monoclinic Zr2IrP [P2_1/m]; DFT (r2SCAN); absorption of a small sphere in water (400 to 700 nm): 12 μm²/μm³; absorption of a small sphere in water (700 to 1350 nm): 5.7 μm²/μm³
monoclinic Nb3Se5Cl7 [P2_1/m], using the r2SCAN-rVV10 relaxed structure; DD-r2SCANH with spin-orbit coupling; computed least direct gap: 2.57 eV; vs expt.: band gap = 1.49 eV (monoclinic, 300 K)
Sc4AuC2Bi [P-6m2]; DFT (r2SCAN); bulk modulus: 103 GPa
monoclinic Ca2YNbO6 [P2_1/c]; hybrid DFT (HSE06); computed least direct gap: 5.11 eV; computed band gap with spin-orbit coupling: 5.03 eV
triclinic VP2O7 [P-1]; r2SCAN+U; energy of formation: -2.46 eV/atom
hexagonal Sc4Mg3Ag3 [P6_3/mmc]; DFT (r2SCAN) (remark: the magnetic order is undecided); largest atomic moment: 0.23 μB; magnetisation: 0.08 T; size of the spin polarisation at Fermi level: 9 %; lead of parallel spins over the best other order: 2 meV per magnetic atom
rhombohedral CaLa2TiO6 [R-3]; DFT (r2SCAN); onset of strong absorption (10 per μm): 4.054 eV; reflectance at 589 nm: 15.08 %; refractive index at 589 nm: 2.270; extinction coefficient at 589 nm: 0.000; refractive index at 193 nm: 2.356; extinction coefficient at 193 nm: 0.893
trigonal Rb9Au3O2 [P-3m1]; DFT (r2SCAN); computed band gap with spin-orbit coupling: 0.00 eV
triclinic Co3O2F4 [P-1]; r2SCAN+U; shear modulus: 51.8 GPa; Young's modulus: 137 GPa; Poisson ratio: 0.32; density: 4.79 g/cm³; hydrostatic bulk modulus: 125 GPa; universal anisotropy index: 1.9
orthorhombic Mg2Ag7InSb2 [Cmmm]; DFT (r2SCAN); energy of formation: -0.08 eV/atom
hexagonal Ca3MnN3 [P6_3/m]; DFT (r2SCAN); nearest neighbours (Mn–N): 1.77 Å; nearest neighbours (Ca–N): 2.42 Å
tetragonal MgCdHgSe3 [P-4m2]; DFT (PBEsol); lowest optical phonon at the zone centre (negative if imaginary): 20.96 cm⁻¹; mean lattice thermal conductivity at 300 K: 1.473 W/(m K); lattice thermal conductivity across the c axis at 300 K: 1.760 W/(m K); lattice thermal conductivity along the c axis at 300 K: 0.900 W/(m K); mean lattice thermal conductivity at 300 K with a single isotope of each element: 1.489 W/(m K)
pyrochlore calcium pyroantimonate; r2SCAN+rVV10; net moment: 0.00 μB/atom
tetragonal LiThAsO [P4/nmm]; DFT (r2SCAN); electrons per atom (filled shells, Th 6d): 1.8; band centre from the valence band top (filled shells, Th 6d): -4.26 eV; electrons per atom (filled shells, Th 5f): 0.6; band centre from the valence band top (filled shells, Th 5f): -3.12 eV; electrons per atom (filled shells, As 4s): 1.6; band centre from the valence band top (filled shells, As 4s): -9.97 eV
Mo2S3Te [P2/m], sheet, 2 layers; rVV10; surface electron affinity: 3.86 eV
orthorhombic C3H10Cl2N2Pd [Pbcm]; r2SCAN+rVV10; electron mass (along c): 1.4 m_e; electron mass (along a): 1.7 m_e; electron mass (along b): 8.6 m_e
Ba7P3N [Cmcm]; r2SCAN+rVV10; nearest neighbours (Ba–N): 2.71 Å; nearest neighbours (Ba–P): 3.07 Å
alpha-quartz germania [P3_121], substitutional Al impurity at the Ge site next to a substitutional Al impurity at the Ge site; PBE0 (remark: the host may rearrange around Al_Ge–Al_Ge(0)); metastable transition level above valence band (0/-1): 1.86 eV
monoclinic BaSnSb2S6 [C2/c]; DFT (r2SCAN); energy of formation: -0.81 eV/atom
monoclinic Hf3Sn2S8 [C2/m], (100)-oriented surface, terminated by Sn over 4 S; DFT (r2SCAN); computed gap at face: 0.88 eV
VNi5Pt6 [Cmmm]; r2SCAN with spin–orbit coupling; magnetic anisotropy constant: 2.04 MJ/m³; magnetic anisotropy energy: 0.34 meV per magnetic atom; magnetic anisotropy field: 16 T; magnetic hardness parameter: 4.89; bound on the energy product: 21 kJ/m³; spin magnetisation: 0.33 T
triclinic GaPSeS3 [P1]; DFT (r2SCAN) (remark: signs depend on the cell's orientation); ions' part of the Pockels coefficient (r52): 1.11 pm/V; ions' part of the Pockels coefficient (r41): 0.95 pm/V; ions' part of the Pockels coefficient (r63): 0.54 pm/V; ions' part of the Pockels coefficient (r23): -0.13 pm/V; ions' part of the Pockels coefficient (r51): 0.15 pm/V; ions' part of the Pockels coefficient (r13): 0.07 pm/V
tetragonal LaScAs [P4/nmm]; MACE-MPA-0 (machine-learned potential); elastic constant C44: 26.32 GPa; Poisson's ratio (Hill average): 0.259; longitudinal speed of sound in a polycrystal: 4.188 km/s; transverse speed of sound in a polycrystal: 2.388 km/s; elastic Debye temperature: 272.2 K
tetragonal LaPdGaN [P4/nmm]; DFT (r2SCAN); resistivity from phonons at 300 K (in the basal plane): 25.11 μΩ cm; resistivity from phonons at 300 K (along c): 42.15 μΩ cm; electron-phonon coupling constant λ: 0.556; electrons' mean free path at 300 K: 7.186 nm